We ran r2SCAN meta-GGA on CuFe2O2F4 (P21/c) and found that its volume of the conventional unit cell (Z = 2) is 199.4 Å³.

We ran r2SCAN+rVV10 on Y2CuO2Br3 (P21/m) and found that its conventional cell volume (Z = 2) is 346.4 Å³.

When NbMn (Pm-3m) is calculated with r2SCAN meta-GGA, the cell volume is 28.40 Å³, the number of atoms in the cell is 2 and the volume per atom is 14.20 Å³.

We ran r2SCAN meta-GGA on Pb2ClF5 (I4mm) and found that its unit-cell volume (Z = 2) is 391.0 Å³.

We ran GGA-PBE on Fe2PtNi9 (P4/mmm) and found that its cell volume (Z = 1) is 138.0 Å³.

When ordered In0.75Al0.25N (R-3m) is calculated with MACE-MPA-0 (machine-learned potential), the cell volume (hexagonal axes) is 284.1 Å³, the number of atoms in the cell is 24 and the volume per atom is 11.84 Å³.

When TiRuAl4 (Amm2) is calculated with SevenNet-l3i5 (machine-learned potential), the cell volume V (Z = 2) is 181.2 Å³.

When InGaAlSb3 (Imm2) is calculated with GGA-PBEsol, the unit cell volume is 368.3 Å³ and the number of formula units Z is 2.

We ran GGA-PBEsol on PbZn4Se5 (I4/mmm) and found that its volume of the conventional unit cell is 412.6 Å³ and its number of atoms in the cell is 20.

When CH4N2Te (P21/c) is calculated with rVV10, the volume of the unit cell (32 atoms) is 464.1 Å³.

We ran rev-vdW-DF2 on inverse spinel Mg2SnO4 (Imma) and found that its cell volume V is 338.5 Å³ and its number of atoms in the cell is 28.

We ran PET-MAD-S 1.6 (machine-learned potential) on ordered Ta0.5Nb0.5Pd6Zn (I4/mmm) and found that its unit cell volume is 477.6 Å³ and its number of atoms in the cell is 32.

We ran r2SCAN meta-GGA on Tm2S3 (R-3c) and found that its unit cell volume (hexagonal axes, 30 atoms) is 724.2 Å³.

We ran SevenNet-0+D3(BJ) (machine-learned potential) on K2TaNbO6 (P4mm) and found that its cell volume V is 130.9 Å³ and its number of formula units Z is 1.

We ran DFT-LDA on CsKNaAs (P-3m1) and found that its unit-cell volume (Z = 2) is 264.7 Å³ and its volume per atom is 33.09 Å³.

When In4Al2P3As3 (Cm) is calculated with r2SCAN meta-GGA, the unit cell volume (Z = 2) is 603.2 Å³.

We ran rVV10 on PbFBr (P4/nmm) and found that its unit cell volume is 136.6 Å³ and its number of formula units Z is 2.

We ran HSE06 hybrid DFT on ordered Ta0.5Nb0.5Al3 (P4/mmm) and found that its volume of the unit cell (8 atoms) is 134.7 Å³.

When ordered Mg0.5Hg0.5S (P3m1) is calculated with HSE06 hybrid DFT, the unit cell volume (12 atoms) is 291.9 Å³.

When Ni2HfAs2 (P-3m1) is calculated with r2SCAN-L, the unit cell volume (Z = 1) is 80.06 Å³ and the volume per atom is 16.01 Å³.

When CuHg2AlSe4 (I-42m) is calculated with GGA-PBEsol, the unit cell volume is 396.8 Å³ and the number of atoms in the cell is 16.

We ran GGA-PBEsol on Ru2CoNi (Pmmm) and found that its unit-cell volume (Z = 1) is 47.48 Å³.

We ran HSE12s on Ca2SiAl (Cmcm) and found that its cell volume is 376.7 Å³ and its number of formula units Z is 4.

When HfTiSiGe (Pmm2) is calculated with GGA-PBE, the unit cell volume is 136.0 Å³ and the number of formula units Z is 2.

We ran PBE+D3(BJ) on rock-salt aluminium arsenide and found that its unit cell volume is 143.3 Å³ and its number of atoms in the cell is 8.

We ran r2SCAN+rVV10 on Ag2Sb2O7 (C2/m) and found that its unit-cell volume (22 atoms) is 308.1 Å³.

We ran GGA-PBEsol on CsAlSi (P-6m2) and found that its conventional cell volume (Z = 1) is 94.61 Å³.

When TiMoNi2Si4 (P2/m) is calculated with MACE-MPA-0 (machine-learned potential), the cell volume is 105.7 Å³, the number of atoms in the cell is 8 and the volume per atom is 13.22 Å³.

When ZrGaSi2 (I4/mmm) is calculated with r2SCAN meta-GGA, the volume of the conventional unit cell (8 atoms) is 129.1 Å³.

We ran GGA-PBE on YAsTe (Cmcm) and found that its cell volume V (12 atoms) is 360.7 Å³.

We ran r2SCAN meta-GGA on NiBe6 (R-3) and found that its volume of the conventional unit cell (hexagonal axes, Z = 3) is 173.0 Å³.

When SrHg2PAs (P4mm) is calculated with r2SCAN meta-GGA, the unit cell volume (5 atoms) is 140.9 Å³.